## SrNi₂Ga₂ [I4/mmm]
r²SCAN results
interband ε2 (0.5 eV): 27
interband ε2 (0.75 eV): 18
interband ε2 (1 eV): 17
interband ε2 (1.25 eV): 23
interband ε2 (1.5 eV): 16
interband ε2 (2 eV): 10

## Ba₂AlTiTe₅ [Cmc2₁]
HSE results
calculated band gap: 1.70 eV

## NaTl3Te2 [C2/m], (10-1) surface
r2SCAN+rVV10 results
surface energy: 0.19 J/m2

## BaMnN₂ [Cmce]
r²SCAN results
log moment slope with log volume: 0.69
hydrostatic bulk modulus: 85.3 GPa

## Zr₂Ga contact on Si(111)
r2SCAN with HSE06 band edges results
remark: this method failed its lab check
electron barrier: 0.32 eV
hole barrier: 0.80 eV

## Na2PdO2 [Immm], Mg on Na's site
DD-RSH-CAM results
remark: further charges may be stable
transition level above valence band (+1/0): 3.27 eV
transition level below conduction band (+1/0): 1.59 eV

## monoclinic Ba₂Bi₂O₅(100) covered by hexagonal VP(10-10)
r2SCAN+rVV10 with HSE06 band edges results
remark: this method failed a lab check: a barrier's change between two metals on one substrate
electron barrier: 0.37 eV
hole barrier: 2.36 eV

## V₆WCr [Cmmm]
r²SCAN results
electrons per atom (filled shells, V 3d): 4.0
band centre from the Fermi level (filled shells, V 3d): -1.46 eV
electrons per atom (filled shells, W 5d): 5.2
band centre from the Fermi level (filled shells, W 5d): -2.22 eV
electrons per atom (filled shells, Cr 3d): 5.2
band centre from the Fermi level (filled shells, Cr 3d): -1.75 eV

## YPdGa₃ [Pnma]
r²SCAN results
resistivity times mean free path along worst axis: 35.8 ×10⁻¹⁶ Ω m²

## MgFeAg₂ [Fm-3m]
r²SCAN results
net moment: 0.00 μB/atom

## HfZr3O2 [C2/m]
r²SCAN results
density: 8.519 g/cm³
mean distance to the nearest neighbour: 2.275 Å
lattice constant a: 10.28 Å
lattice constant b: 6.402 Å
lattice constant c: 7.684 Å
β of the conventional cell: 131.7 °

## PdAuF₅ [P-1], (010) surface plane, terminated by a half-occupied layer of Au over F, from the bulk band edges
HSE results
surface ionization energy: 7.84 eV

## BaGa₄ [I4/mmm]
r²SCAN results
calculated band gap: 0.00 eV

## Pt₂AuAl₂ [P4/mbm]
r²SCAN results
nearest neighbours (Pt–Al): 2.55 Å
nearest neighbours (Au–Au): 2.82 Å

## TaMo6 [R-3m]
PET-OMat-S (machine-learned potential) results
lowest optical phonon at the zone centre (negative if imaginary): 146.1 cm⁻¹

## Hf4InC2Bi [P-6m2]
r²SCAN results
energy of formation: -0.73 eV/atom

## orthorhombic CoGe₂(110)/hexagonal InN(11-20) junction
r2SCAN+rVV10 results
shortest distance across: 1.88 Å
interface dipole: 0.08 eV

## AlB2-type manganese diboride [P6/mmm], B vacancy diffusion, path: the easiest that leads in all three directions
r2SCAN on a learned potential's paths results
migration barrier in all three directions: 2.71 eV

## In2Se5S [P1], +1% uniaxial strain along [001]
rVV10 results
lowest optical phonon at the zone centre (negative if imaginary): 34.57 cm⁻¹

## KSnSb [P6₃mc]
r2SCAN+rVV10 and r2SCAN results
largest longitudinal e: 0.10 C/m²
largest longitudinal d: 4.5 pC/N
largest shear d: 6.9 pC/N
size of hydrostatic d: 2.2 pC/N
largest longitudinal g: 54.3 mV m/N
largest thickness coupling k2: 0.2 %

## Na₂CdSiS₂Se₂ [Fmm2]
r²SCAN results
density: 3.253 g/cm³
mean distance to the nearest neighbour: 2.378 Å
lattice constant a: 7.880 Å
lattice constant b: 8.118 Å
lattice constant c: 13.04 Å
mean distance from the Cd site to its 4 nearest neighbours: 2.637 Å

## Sr₅SeS₄ [C2/m]
r2SCAN+rVV10 results
rms displacement at 298 K (Sr, a): 0.091 Å
rms displacement at 298 K (Sr, b): 0.090 Å
rms displacement at 298 K (Sr, c): 0.091 Å
rms displacement at 298 K (Se, a): 0.090 Å
rms displacement at 298 K (Se, b): 0.091 Å
rms displacement at 298 K (Se, c): 0.090 Å

## orthorhombic K₂PtS₂(011) deposited on α-Li₃N(10-10)
r2SCAN+rVV10 with HSE06 band edges results
valence offset (film less substrate): -1.11 eV
conduction offset (film less substrate): -0.71 eV

## In₂Ga₂SSe₃ [Pm], (001) plane strained biaxially by -1%
HSE06+D3(BJ) results
lowest optical phonon at the zone centre (negative if imaginary): 49.56 cm⁻¹

## LaNiO3 [Pnma]
HSE results
calculated band gap: 0.00 eV
measured: LaNiO3 (phase not stated): band gap = 0 eV (metallic, no gap)

## TaTeBr9 [P21/m]
r2SCAN+rVV10 results
field gradient Vzz (Ta): 2.96 ×10²¹ V/m²
field gradient's asymmetry (Ta): 0.18
quadrupole coupling size (Ta): 227 MHz
highest NQR line (Ta): 48.5 MHz
field gradient Vzz (Te): -11.7 ×10²¹ V/m²
field gradient's asymmetry (Te): 0.00

## KGaSe₂ [C2/c]
r2SCAN+rVV10 results
nearest neighbours (Ga–Se): 2.40 Å
nearest neighbours (K–Se): 3.26 Å

## Co₂Ge (dicobalt germanide) [P4/nmm], (001) surface plane, 5.8 Å thin film
r²SCAN results
work function: 4.61 eV

## C₁₁H₁₆Cl₂N₂OPdS [P-1]
r2SCAN+rVV10 results
electron density of states mass: 11 m_e
effective density of conduction states at 300 K: 9.6e+20 per cm³
distance to the next conduction band: 0.06 eV
hole mass: 17 m_e
hole density of states mass: 9.5 m_e
effective density of valence states at 300 K: 7.4e+20 per cm³

## Cu3ScS3 [R-3]
r²SCAN results
highest polar longitudinal frequency: 340 cm-1

## Tl₄Mg₃MnF₁₂ [Im-3m]
r2SCAN+U results
mean Bader charge (Tl): 0.87 e
mean Bader charge (Mg): 1.80 e
mean Bader charge (Mn): 1.65 e
mean Bader charge (F): -0.88 e

## BaLa2In2Se7 [Pbam]
r2SCAN+rVV10 results
energy above hull: 0.0 meV/atom
cohesive energy: 4.63 eV/atom
density: 6.01 g/cm³